Simulation summary

r2SCAN meta-GGA gives Tl2HfO3 [Pnma] a volume of the unit cell of 523.4 Å³ and a number of formula units Z of 4.
DFT (PBEsol) gives BaTa2P2 [I4/mmm] a cell volume V (10 atoms) of 213.0 Å³.
r2SCAN meta-GGA predicts that Ca3Ni6SiB2 [R-3m] has a volume of the unit cell (hexagonal axes, 36 atoms) of 480.2 Å³.
PET-MAD-S 1.6 (machine-learned potential) gives VNbSe5 [P2/m] a cell volume (14 atoms) of 400.8 Å³ and a volume per atom of 28.62 Å³.